Calculated properties

crystal & symmetry & theory & result \\
\hline
C$_7$H$_8$AuBrN$_2$ & P$\bar{1}$, no. 2 & r2SCAN+rVV10 & average Bader charge of N -1.33 e; average Bader charge of Au 0.15 e; average Bader charge of C 0.30 e; average Bader charge of Br -0.50 e \\
LaYb3S6 & P21/m & r2SCAN+rVV10 & average Bader charge of La 1.91 e; average Bader charge of Yb 1.86 e; average Bader charge of S -1.25 e \\
SbP$_2$O$_7$ & P2$_1$, no. 4 & r²SCAN & average Bader charge of Sb 2.67 e; average Bader charge of P 3.88 e; average Bader charge of O -1.49 e \\
Cu$_4$HfS$_4$ & I$\bar{4}$2m, no. 121 & r²SCAN & average Bader charge of Cu 0.47 e; average Bader charge of Hf 1.90 e; average Bader charge of S -0.95 e \\
Pd5PtIn6 & Cmmm & r²SCAN & average Bader charge of Pd -0.60 e; average Bader charge of Pt -1.06 e; average Bader charge of In 0.67 e \\
BaMn(PO$_4$)F$_2$ & P2$_1$/c, no. 14 & r2SCAN+U & average Bader charge of Ba 1.72 e; average Bader charge of Mn 1.99 e; average Bader charge of P 3.87 e; average Bader charge of O -1.51 e; average Bader charge of F -0.77 e \\
La$_2$NI$_2$F & Ibam, no. 72 & r2SCAN+rVV10 & average Bader charge of La 1.96 e; average Bader charge of N -1.66 e; average Bader charge of I -0.71 e; average Bader charge of F -0.84 e \\
NbCoAs & Pnma, no. 62 & r²SCAN & average Bader charge of Nb 1.13 e; average Bader charge of Co -0.15 e; average Bader charge of As -0.98 e \\
La$_3$In$_3$Al$_2$ & Cmcm, no. 63 & r²SCAN & average Bader charge of La 1.25 e; average Bader charge of In -1.15 e; average Bader charge of Al -0.14 e \\
HfTi$_3$N$_2$ & C2/m, no. 12 & r²SCAN & average Bader charge of Hf 1.72 e; average Bader charge of Ti 0.75 e; average Bader charge of N -1.99 e \\
BaNi$_{12}$B$_6$ & R$\bar{3}$m, no. 166 & r²SCAN & average Bader charge of Ba 1.28 e; average Bader charge of Ni 0.04 e; average Bader charge of B -0.29 e \\
LaSnGe2 & P4/mmm & r²SCAN & average Bader charge of La 1.38 e; average Bader charge of Sn -0.19 e; average Bader charge of Ge -0.60 e \\
Sc$_3$IrGa$_3$Si$_2$ & P$\bar{6}$2m, no. 189 & r²SCAN & average Bader charge of Sc 1.54 e; average Bader charge of Ir -1.81 e; average Bader charge of Ga 0.06 e; average Bader charge of Si -1.49 e \\
LiNpSbS4 & Imma & r2SCAN+rVV10 & average Bader charge of Li 0.90 e; average Bader charge of Np 2.03 e; average Bader charge of Sb 1.32 e; average Bader charge of S -1.06 e \\
Ag$_8$Au$_2$Zn$_3$ & P$\bar{1}$, no. 2 & r²SCAN & average Bader charge of Ag -0.02 e; average Bader charge of Au -0.40 e; average Bader charge of Zn 0.32 e \\
LaY$_2$ScS$_4$ & P2/m, no. 10 & r²SCAN & average Bader charge of La 1.51 e; average Bader charge of Y 1.75 e; average Bader charge of Sc 1.62 e; average Bader charge of S -1.66 e \\
Rb$_4$CaMn$_3$F$_{12}$ & Im$\bar{3}$m, no. 229 & r2SCAN+U & average Bader charge of Rb 0.90 e; average Bader charge of Ca 1.65 e; average Bader charge of Mn 1.64 e; average Bader charge of F -0.85 e \\
CrTeSe$_4$ & P2/m, no. 10 & r2SCAN+rVV10 & average Bader charge of Cr 1.25 e; average Bader charge of Te 0.91 e; average Bader charge of Se -0.54 e \\
Rb$_2$TlUCl$_8$ & P2/m, no. 10 & r2SCAN+U & average Bader charge of Rb 0.88 e; average Bader charge of Tl 0.79 e; average Bader charge of U 2.54 e; average Bader charge of Cl -0.64 e \\
AgWCl$_6$ & P$\bar{1}$, no. 2 & r2SCAN+U+rVV10 & average Bader charge of Ag 0.69 e; average Bader charge of W 2.35 e; average Bader charge of Cl -0.51 e \\
Sr$_2$Co(CO$_3$)F$_5$ & P2$_1$/c, no. 14 & r2SCAN+U & average Bader charge of Sr 1.73 e; average Bader charge of Co 1.73 e; average Bader charge of C 2.36 e; average Bader charge of O -1.28 e; average Bader charge of F -0.74 e \\
CuAg3Zn4 & P4/mmm & r²SCAN & average Bader charge of Cu -0.20 e; average Bader charge of Ag -0.28 e; average Bader charge of Zn 0.26 e \\
Ta$_2$IrS$_6$ & C2/m, no. 12 & r2SCAN+rVV10 & average Bader charge of Ir 0.44 e; average Bader charge of Ta 2.08 e; average Bader charge of S -0.77 e \\
CaPbGeBr$_6$ & P$\bar{3}$1c, no. 163 & r2SCAN+rVV10 & average Bader charge of Ca 1.56 e; average Bader charge of Pb 1.24 e; average Bader charge of Ge 1.03 e; average Bader charge of Br -0.64 e \\
glaserite-type Cs$_3$NaMo$_2$O$_8$ & - & r²SCAN & average Bader charge of Cs 0.88 e; average Bader charge of Na 0.91 e; average Bader charge of Mo 2.64 e; average Bader charge of O -1.10 e \\
C$_{15}$H$_{20}$BrNO$_3$ & P2$_1$, no. 4 & r2SCAN+rVV10 & average Bader charge of C 0.27 e; average Bader charge of H 0.04 e; average Bader charge of O -1.16 e; average Bader charge of N -1.26 e; average Bader charge of Br -0.08 e \\
RbAu$_2$P & Cmcm, no. 63 & r2SCAN+rVV10 & average Bader charge of Rb 0.81 e; average Bader charge of Au -0.32 e; average Bader charge of P -0.16 e \\
CaP$_3$O$_9$ & C222$_1$, no. 20 & r²SCAN & average Bader charge of Ca 1.72 e; average Bader charge of P 3.89 e; average Bader charge of O -1.49 e \\
LaMg$_3$Si$_2$ & C2/m, no. 12 & r²SCAN & average Bader charge of La 1.41 e; average Bader charge of Mg 1.43 e; average Bader charge of Si -2.85 e \\
CoInGaO$_4$ & Imma, no. 74 & r2SCAN+U & average Bader charge of Co 1.38 e; average Bader charge of In 1.96 e; average Bader charge of Ga 1.93 e; average Bader charge of O -1.32 e \\
Mn$_3$Pd$_{12}$Sn & P4/mmm, no. 123 & r²SCAN & average Bader charge of Mn 0.97 e; average Bader charge of Pd -0.32 e; average Bader charge of Sn 0.89 e \\
Pd$_3$Sn$_2$ & Ibam, no. 72 & r²SCAN & average Bader charge of Pd -0.45 e; average Bader charge of Sn 0.67 e \\